| formula | space group | theory | result |
|---|---|---|---|
| rhombohedral ordered Mg$_{0.25}$Cd$_{0.75}$S$_{0.5}$Se$_{0.5}$ | R3m | HSE06 | cell volume V (hexagonal axes, 24 atoms) 503.4 Å³ |
| cubic Os$_{2}$TiGe | Fm$\bar{3}$m | PET-MAD-S 1.6 (machine-learned potential) | unit-cell volume 226.0 Å³; number of formula units Z 4; volume per atom 14.12 Å³ |
| FrCdCl3 | Pm-3m | LAK | unit cell volume (5 atoms) 150.8 Å³; volume per atom 30.15 Å³ |
| hexagonal AgScO$_{2}$ | P6$_{3}$/mmc | PBEsol | unit-cell volume (Z = 2) 108.3 Å³ |